Simulation summary

GGA-PBEsol gives 2H-YCuO2 (space group #194) (+1% (0001) biaxial strain, out-of-plane dimension fixed) a lowest zone-center optical phonon frequency (negative if imaginary) of 40.18 1/cm, a relative permittivity ε_r (electronic contribution, averaged over directions) of 5.025, a zero-frequency electronic refractive index (directional average) of 2.242 and a birefringence Δn (n_e − n_o) of -0.131.
DD-r²SCANH with spin-orbit coupling gives Mg5CdS6 (space group #12) a calculated band gap of 3.79 eV.
GGA-PBEsol predicts that Bi2FeAlO6 (space group P4/mmm) has a DOS within ~0.2 eV of E_F of 0.359 states/eV per atom, a spin polarization near the Fermi level of -75.34 % and a maximum local spin moment of 1.148 Bohr magnetons.
r²SCAN+rVV10 gives NbS2Br2 (space group #2) a shear modulus G of 15.7 GPa, an E-modulus of 39.3 GPa, a Poisson's ratio ν of 0.26, a theoretical density of 4.30 g/cc, a bulk modulus (K) of 21.6 GPa and a universal anisotropy of 4.4.
r²SCAN predicts that ReOs3 (space group Pm-3m) has a theoretical density of 22.11 g/cc, an energy relative to the most stable decomposition products of 169 meV per atom, an atomization energy per atom of 7.90 eV per atom and a D(E_F) of 0.75 per eV per atom.
r²SCAN predicts that Ca3Ag (space group #221) has a DOS within ~0.2 eV of E_F of 0.881 states/eV per atom and a mean Fermi velocity ⟨v_F⟩ of 3.378 10⁵ m/s.
r²SCAN+rVV10 with HSE06 band edges predicts that the 2D heterostructure ZnPS3/In2Se3-oct has a ΔE_c (ZnPS3 relative to In2Se3-oct) of 2.03 eV.
r²SCAN gives Ti6ZnBi (space group P-6m2) a L* of 78, an a* of -1, a CIELAB b* (+ yellow, − blue) of 6 and a C* of 6.
r²SCAN+rVV10 gives a (010)-oriented surface of Y3InO (space group #40) (outermost layer In, subsurface 3 Y) a mean in-plane tensile surface stress of 0.4 N/m.
r²SCAN+U+rVV10 gives Tl3Ni2F7 (space group #65) a largest on-site spin moment (sphere-integrated) of 1.73 Bohr magnetons.
Eliashberg theory (on r²SCAN's linear response, with PBEsol's spin-orbit correction) predicts that Ba3Pd6Pb5 (space group Immm) has a λ⟨ω²⟩ (r2SCAN, with any SOC correction) of 35 meV² and an ω_log (r2SCAN, with any SOC correction) of 5.9 meV.
GGA-PBEsol predicts that Zr2PtCo3Ge4 (space group #115) has a DOS within ~0.4 eV of E_F of 0.557 states/eV per atom.